## cesium copper zinc telluride CsCuZnTe2 [I-4m2]
DFT (PBE) results
ρ: 5.57 g/cc
cohesive energy per atom: 2.58 eV atom⁻¹

## YIn2Cu3O6 [C2/m]
DFT (PBEsol) results
ρ: 5.905 g/cc
avg. NN distance rNN: 1.917 Å
lattice parameter a: 5.852 Å
cell parameter along the b axis: 10.13 Å
unit-cell parameter c: 6.064 Å
conventional-cell β: 108.8 deg

## Zr2NbRu [P4/mmm]
DFT (r2SCAN) results
ρ: 8.29 g/cc
signed distance to the hull of all other phases (positive above): 80 meV atom⁻¹
cohesive energy per atom: 6.31 eV atom⁻¹
density of states at the Fermi level: 0.90 per eV per atom

## La2Be2GeO7 [P-421m]
DFT (r2SCAN) results
ρ: 5.45 g/cc
signed distance to the hull of all other phases (positive above): -21 meV atom⁻¹
cohesive energy per atom: 6.37 eV atom⁻¹

## manganese iron oxide MnFeO2 [P4/mmm]
r2SCAN+U results
ρ: 5.60 g/cc
signed distance to the hull of all other phases (positive above): 43 meV atom⁻¹

## GaCl [Cmcm]
r2SCAN+D4 results
ρ: 3.65 g/cc

## zirconium niobium fluoride ZrNbF8 [Cmmm]
DFT (r2SCAN) results
ρ: 4.12 g/cc
signed distance to the hull of all other phases (positive above): 72 meV atom⁻¹
cohesive energy per atom: 5.49 eV atom⁻¹

## ScZr3Cd4 intermetallic [Im-3m]
DFT (PBE) results
ρ: 7.28 g/cc
signed distance to the hull of all other phases (positive above): 57 meV atom⁻¹
cohesive energy per atom: 3.33 eV atom⁻¹
density of states at the Fermi level: 0.93 per eV per atom

## CsLi3Hg2S4 [Cmme]
r2SCAN+rVV10 results
ρ: 4.97 g/cc
signed distance to the hull of all other phases (positive above): 96 meV atom⁻¹
cohesive energy per atom: 2.89 eV atom⁻¹

## sodium zinc germanide NaZn2Ge2 [I4/mmm]
DFT (PBE) results
ρ: 5.04 g/cc
signed distance to the hull of all other phases (positive above): -13 meV atom⁻¹
cohesive energy per atom: 2.25 eV atom⁻¹
density of states at the Fermi level: 0.22 per eV per atom

## calcium chromium nitride Ca3CrN3 [Cmcm]
DFT (r2SCAN) results
ρ: 3.30 g/cc
signed distance to the hull of all other phases (positive above): -56 meV atom⁻¹
cohesive energy per atom: 4.53 eV atom⁻¹

## vacancy-ordered double perovskite cesium hexabromoplatinate(IV) [Fm-3m]
r2SCAN+rVV10 results
ρ: 5.26 g/cc
signed distance to the hull of all other phases (positive above): -143 meV atom⁻¹
cohesive energy per atom: 3.08 eV atom⁻¹

## NaAgF4 [I4/mcm]
DFT (r2SCAN) results
ρ: 4.35 g/cc
cohesive energy per atom: 3.13 eV atom⁻¹
experimental value: density = 4.23 g/cm³ (KBrF4 type, powder, X-ray density)

## delafossite YCuO2 [R-3m]
DFT (r2SCAN) results
ρ: 5.00 g/cc
cohesive energy per atom: 6.02 eV atom⁻¹

## USiB [Imma], non-spin-polarized
DFT (r2SCAN) results
ρ: 11.20 g/cc
cohesive energy per atom: 5.72 eV atom⁻¹
density of states at the Fermi level: 1.273 per eV per atom

## tantalum niobium sulfide TaNbS [P4/nmm]
r2SCAN+rVV10 results
ρ: 10.03 g/cc
signed distance to the hull of all other phases (positive above): 4 meV atom⁻¹
cohesive energy per atom: 6.85 eV atom⁻¹
density of states at the Fermi level: 0.59 per eV per atom

## brownmillerite Sr2In2O5 [Ima2]
DFT (r2SCAN) results
ρ: 5.73 g/cc
signed distance to the hull of all other phases (positive above): 47 meV atom⁻¹
cohesive energy per atom: 4.87 eV atom⁻¹

## KNi2Be4As2 [P4/mmm]
DFT (PBEsol) results
ρ: 4.47 g/cc
density of states at the Fermi level: 0.27 per eV per atom

## Cs2MoICl5 [C2/m]
r2SCAN+U+rVV10 results
ρ: 4.01 g/cc
signed distance to the hull of all other phases (positive above): 72 meV atom⁻¹

## C2NCl3 [P21/m]
r2SCAN+D4 results
ρ: 1.85 g/cc
signed distance to the hull of all other phases (positive above): 283 meV atom⁻¹

## Cs2TlBF6 [Fm-3m]
DFT (r2SCAN) results
ρ: 5.90 g/cc
signed distance to the hull of all other phases (positive above): 336 meV atom⁻¹
cohesive energy per atom: 4.06 eV atom⁻¹

## GdGaAl intermetallic [P-6m2]
DFT (r2SCAN) results
ρ: 6.45 g/cc
cohesive energy per atom: 4.11 eV atom⁻¹
density of states at the Fermi level: 0.407 per eV per atom

## potassium silver rhenium chloride KAgReCl6 [P42/mmc]
DFT (r2SCAN) results
ρ: 3.54 g/cc
signed distance to the hull of all other phases (positive above): 48 meV atom⁻¹
cohesive energy per atom: 3.25 eV atom⁻¹

## niobium tungsten carbide NbWC2 [P-6m2]
DFT (PBE) results
ρ: 11.31 g/cc
signed distance to the hull of all other phases (positive above): 219 meV atom⁻¹
cohesive energy per atom: 7.91 eV atom⁻¹
density of states at the Fermi level: 0.53 per eV per atom

## Lu2Ru2Rh15 intermetallic [R-3m]
DFT (r2SCAN) results
ρ: 11.86 g/cc
signed distance to the hull of all other phases (positive above): 146 meV atom⁻¹
cohesive energy per atom: 5.52 eV atom⁻¹
density of states at the Fermi level: 1.10 per eV per atom

## lithium thallium oxide LiTlO2 [Pna21]
DFT (PBE) results
ρ: 7.12 g/cc
signed distance to the hull of all other phases (positive above): -23 meV atom⁻¹
cohesive energy per atom: 3.60 eV atom⁻¹

## PbBi2Ta2O9 [I4/mmm]
DFT (r2SCAN) results
ρ: 9.91 g/cc
signed distance to the hull of all other phases (positive above): 29 meV atom⁻¹
cohesive energy per atom: 5.73 eV atom⁻¹

## radium lead chloride RaPb2Cl6 [Immm]
r2SCAN+rVV10 results
ρ: 5.21 g/cc
signed distance to the hull of all other phases (positive above): 41 meV atom⁻¹
cohesive energy per atom: 3.68 eV atom⁻¹

## protactinium vanadium sulfide Pa4VS5 [R-3m]
DFT (r2SCAN) results
ρ: 9.39 g/cc
signed distance to the hull of all other phases (positive above): 51 meV atom⁻¹
cohesive energy per atom: 6.09 eV atom⁻¹
density of states at the Fermi level: 0.97 per eV per atom

## Sn2SbSe2I3 [Cmc21]
r2SCAN+rVV10 results
ρ: 5.42 g/cc
signed distance to the hull of all other phases (positive above): 65 meV atom⁻¹
cohesive energy per atom: 2.82 eV atom⁻¹

## BaPt2Cd2 intermetallic [I4/mmm]
DFT (PBE) results
ρ: 10.22 g/cc
signed distance to the hull of all other phases (positive above): -3 meV atom⁻¹
cohesive energy per atom: 3.46 eV atom⁻¹
density of states at the Fermi level: 0.42 per eV per atom

## cesium rhodium fluoride CsRhF4 [P4/mbm]
r2SCAN+rVV10 results
ρ: 5.36 g/cc
cohesive energy per atom: 3.99 eV atom⁻¹